Q: What does CHGNet 0.3.0 (machine-learned potential) give for LiNbO3-type MnTiO$_3$ (remark: not the ground state)?
A: The unit cell volume (hexagonal axes) is 332.2 Å³, the number of atoms in the cell is 30 and the volume per atom is 11.07 Å³.

Task: estimate the DFT (r2SCAN) result for Cu$_2$Ge$_2$AsP$_3$ (C2).
Answer: unit cell volume 307.0 Å³, number of formula units Z 2 and volume per atom 19.19 Å³